{"compound": "ZnLa2SrO5", "space_group": "I4/mcm", "method": "r²SCAN", "formation enthalpy [eV/atom]": -3.04}
{"compound": "Cu3Rb2KP2", "space_group": "R-3m", "method": "GGA-PBEsol", "lowest zone-center optical phonon frequency (negative if imaginary) [1/cm]": 57.37}
{"compound": "Mg4IrPd3", "space_group": "P4/mmm", "method": "r²SCAN", "calculated fundamental gap including spin–orbit effects [eV]": 0.00}
{"compound": "Sn2GaCd", "space_group": "P4/mmm", "method": "DFT-LDA", "remark": "doubtful", "density of states N(E) averaged over approximately EF ± 0.2 eV [states/eV per atom]": 0.444, "avg. Fermi velocity vF [10⁵ m/s]": 10.95}
{"compound": "Al2CdTeO6", "space_group": "C2/c", "method": "r²SCAN", "atomic volume [A^3/atom]": 12.7}
{"compound": "a-HfO2/Ti3Nb interface", "method": "r²SCAN", "remark": "a learned potential made the glass; this method failed a lab check: effective work function on HfO₂", "WF_eff [eV]": 3.617}
{"compound": "BaS3(100) (P-421m) covered by Ca2GeO4(101) (Pnma)", "method": "r2SCAN+rVV10", "interface separation energy [J/m²]": 0.999, "shortest film–substrate distance [angstrom]": 2.52, "interface dipole Δ [eV]": -1.81}
{"compound": "η-Cu3Ti3O", "method": "r²SCAN", "minimum titanium–oxygen bond distance d_min [angstrom]": 2.09, "distance between nearest copper atoms [angstrom]": 2.42}
{"compound": "LaCuMgSe3", "space_group": "P21/m", "method": "r²SCAN", "energy separation between the two highest valence bands [eV]": 0.18}
{"compound": "CuRu", "space_group": "Amm2", "method": "HSE", "atomic volume [A^3/atom]": 12.6}
{"compound": "ScSr2AsO6", "space_group": "Fm-3m", "method": "r²SCAN", "compression modulus [GPa]": 172}
{"compound": "hexagonal Fe3Ge", "method": "r²SCAN", "net magnetization [μ_B/atom]": 1.91, "lab value": "saturation moment per atom = 1.43 μB (Ni3Sn type)"}
{"compound": "AlRuCo2", "space_group": "Fm-3m", "method": "r²SCAN", "formation enthalpy [eV/atom]": -0.24}
{"compound": "Sc12Ni5Bi", "space_group": "Immm", "method": "r²SCAN", "Bi 6p orbital occupancy per atom": 4.1, "bismuth 6p band centre (filled states only, Fermi level at zero) [eV]": -3.40}
{"compound": "ScAu3O6", "space_group": "P-1", "system": "absolute temperature 600 K", "method": "r²SCAN", "50% thermal conductivity accumulation frequency at 100 nm grain size [1/cm]": 68, "90% thermal conductivity accumulation frequency at 100 nm grain size [1/cm]": 186}
{"compound": "Hg2LiCl5", "space_group": "P1", "method": "r2SCAN+rVV10", "atomic volume [A^3/atom]": 24.6}
{"compound": "In6CuNiBa2", "space_group": "R-3m", "method": "r²SCAN", "orbital-resolved DOS at EF for Ba 5d (eV⁻¹ per Ba atom)": 0.43, "orbital-resolved DOS at EF for Ni 3d (eV⁻¹ per Ni atom)": 0.45, "orbital-resolved DOS at EF for Cu 3d (eV⁻¹ per Cu atom)": 0.15, "orbital-resolved DOS at EF for In 5s (eV⁻¹ per In atom)": 0.086, "orbital-resolved DOS at EF for In 5p (eV⁻¹ per In atom)": 0.27}
{"compound": "CrB-type YGe", "space_group": "Cmcm", "system": "(001) surface, ending in YGe over YGe", "method": "r²SCAN", "vacuum work function [eV]": 3.17}
{"compound": "BiMg2O4", "space_group": "C2/m", "method": "r²SCAN", "visible light transmission (VLT) through a 10 nm film [%]": 88, "hyperbolic window width [eV]": 1.01, "mean interband ε″ (800–2500 nm)": 0.00}
{"compound": "CdAg2SiTe4", "space_group": "I-42m", "system": "substitutional Li on the Cd site (Li_Cd), in the growth regime where the defect forms most readily", "method": "r2SCAN+rVV10 with HSE06 band edges", "defect formation energy E^f for a mid-gap Fermi level [eV]": 0.02}
{"compound": "Au4Pd3Ti", "space_group": "Immm", "method": "r²SCAN", "remark": "metallic, and in good metals electrons carry most of the heat", "ratio of bulk modulus to shear modulus": 3.51, "longitudinal wave speed cL [km s⁻¹]": 3.95, "shear sound velocity [km s⁻¹]": 1.80, "average speed of sound [km s⁻¹]": 2.02, "Debye characteristic temperature [K]": 238, "minimum lattice thermal conductivity κ_min [W/(m K)]": 0.66}
{"compound": "Ir3Fe2Y2B4", "space_group": "Fmmm", "method": "r²SCAN", "B 2p orbital occupancy per atom": 2.6, "boron 2p band centre (filled states only, Fermi level at zero) [eV]": -4.47}
{"compound": "Hf2SiP3", "space_group": "P-4m2", "method": "r²SCAN", "mean interband ε″ (800–2500 nm)": 20}
{"compound": "Pt2NbMg", "space_group": "P4/mmm", "method": "optB88-vdW", "lowest zone-center optical phonon frequency (negative if imaginary) [1/cm]": 88.19}